DFT results

[r²SCAN + SOC] orthorhombic GaIn3O6 (Cmc21, #36) (remark: The undoped crystal's own electrons and holes change the coefficient by 10 μV/K or more up to 10¹⁸ per cm³ at 900 K, and the second set's often at heavier doping and lower temperature too. Those values hang on the gap, and on giving electrons and holes the same relaxation time. r2SCAN usually makes a gap too narrow. HSE06 gives these bands a gap of 2.24 eV): undoped Seebeck coefficient (a, 900 K) = -741 μV/K, undoped Seebeck coefficient (b, 900 K) = -746 μV/K, undoped Seebeck coefficient (c, 900 K) = -381 μV/K
[HSE06 + SOC] monoclinic BiP5 (P21/m, #11): undoped Seebeck coefficient (best conducting, 300 K) = -60 μV/K, undoped Seebeck coefficient (best conducting, 600 K) = -53 μV/K, undoped Seebeck coefficient (best conducting, 900 K) = -42 μV/K, undoped Seebeck coefficient (second, 300 K) = 25 μV/K, undoped Seebeck coefficient (second, 600 K) = 48 μV/K, undoped Seebeck coefficient (second, 900 K) = 62 μV/K
[HSE06 + SOC] CuSbS3 (R-3): undoped Seebeck coefficient (a, 600 K) = -300 μV/K, undoped Seebeck coefficient (a, 900 K) = -111 μV/K, undoped Seebeck coefficient (c, 600 K) = -730 μV/K, undoped Seebeck coefficient (c, 900 K) = -506 μV/K
[HSE06 + SOC] trigonal Sb2Sn2Te5 (P-3m1, #164): undoped Seebeck coefficient (600 K) = 158 μV/K, undoped Seebeck coefficient (900 K) = 130 μV/K
[r²SCAN + SOC] monoclinic Al2Ba3P4 (C2/c, #15): undoped Seebeck coefficient (best conducting, 900 K) = 306 μV/K, undoped Seebeck coefficient (second, 900 K) = -573 μV/K, undoped Seebeck coefficient (third, 900 K) = -329 μV/K
[r²SCAN + SOC] rhombohedral AsGaInP (R3m, #160) (remark: The undoped crystal's own electrons and holes change the coefficient by 10 μV/K or more up to 10¹⁸ per cm³ at 600 K and up to 10¹⁹ at 900 K, and the second set's often at heavier doping and lower temperature too. Those values, of which some even have their sign reversed, hang on the gap, and on giving electrons and holes the same relaxation time. r2SCAN usually makes a gap too narrow. HSE06 gives these bands a gap of 0.61 eV): undoped Seebeck coefficient (a, 300 K) = -228 μV/K, undoped Seebeck coefficient (a, 600 K) = -144 μV/K, undoped Seebeck coefficient (a, 900 K) = -108 μV/K, undoped Seebeck coefficient (c, 300 K) = -452 μV/K, undoped Seebeck coefficient (c, 600 K) = -238 μV/K, undoped Seebeck coefficient (c, 900 K) = -156 μV/K
[r²SCAN + SOC] orthorhombic ErPPd (Pnma, #62) (remark: The undoped crystal's own electrons and holes change the coefficient by 10 μV/K or more up to 10¹⁹ per cm³ at 300 K, up to 10²⁰ at 600 K and up to 10²⁰ at 900 K, and the second set's often at heavier doping and lower temperature too. Those values, of which some even have their sign reversed, hang on the overlap, and on giving electrons and holes the same relaxation time. r2SCAN can close a real gap. In the DFT code and without spin-orbit coupling, HSE06 gives these bands no gap): undoped Seebeck coefficient (300 K) = -16 μV/K, undoped Seebeck coefficient (600 K) = -27 μV/K, undoped Seebeck coefficient (900 K) = -34 μV/K
[HSE06 + SOC] tetragonal MgNi2Sb2Ti (I-42d, #122): undoped Seebeck coefficient (300 K) = 92 μV/K, undoped Seebeck coefficient (600 K) = 52 μV/K, undoped Seebeck coefficient (900 K) = 63 μV/K
[r²SCAN + SOC] monoclinic AsBi2S2 (C2/m, #12) (remark: The undoped crystal's own electrons and holes change the coefficient by 10 μV/K or more up to 10¹⁹ per cm³ at 300 K, up to 10¹⁹ at 600 K and up to 10²⁰ at 900 K, and the second set's often at heavier doping and lower temperature too. Those values, of which some even have their sign reversed, hang on the gap, and on giving electrons and holes the same relaxation time. r2SCAN usually makes a gap too narrow. HSE06 gives these bands a gap of 0.12 eV): undoped Seebeck coefficient (best conducting, 300 K) = -120 μV/K, undoped Seebeck coefficient (best conducting, 600 K) = -128 μV/K, undoped Seebeck coefficient (best conducting, 900 K) = -144 μV/K, undoped Seebeck coefficient (second, 300 K) = 103 μV/K, undoped Seebeck coefficient (second, 600 K) = 108 μV/K, undoped Seebeck coefficient (second, 900 K) = 109 μV/K
[r²SCAN + SOC] 1T-hafnium diselenide (remark: The undoped crystal's own electrons and holes change the coefficient by 10 μV/K or more up to 10¹⁸ per cm³ at 600 K and up to 10¹⁹ at 900 K, and the second set's often at heavier doping and lower temperature too. Those values hang on the gap, and on giving electrons and holes the same relaxation time. r2SCAN usually makes a gap too narrow. HSE06 gives these bands a gap of 0.96 eV): undoped Seebeck coefficient (a, 600 K) = -96 μV/K, undoped Seebeck coefficient (a, 900 K) = -108 μV/K, undoped Seebeck coefficient (c, 600 K) = 435 μV/K, undoped Seebeck coefficient (c, 900 K) = 363 μV/K
[HSE06 + SOC] TeSeO (P21/m): undoped Seebeck coefficient (best conducting, 900 K) = -891 μV/K, undoped Seebeck coefficient (second, 900 K) = -394 μV/K, undoped Seebeck coefficient (third, 900 K) = 578 μV/K
[r²SCAN + SOC] rhombohedral Bi2Ge3S6 (R3m, #160) (remark: The undoped crystal's own electrons and holes change the coefficient by 10 μV/K or more up to 10²¹ per cm³ at 300 K, up to 10²¹ at 600 K and up to 10²¹ at 900 K, and the second set's often at heavier doping and lower temperature too. Those values, of which some even have their sign reversed, hang on the overlap, and on giving electrons and holes the same relaxation time. r2SCAN can close a real gap. HSE06 gives these bands no gap): undoped Seebeck coefficient (a, 300 K) = -16 μV/K, undoped Seebeck coefficient (a, 600 K) = -25 μV/K, undoped Seebeck coefficient (a, 900 K) = -28 μV/K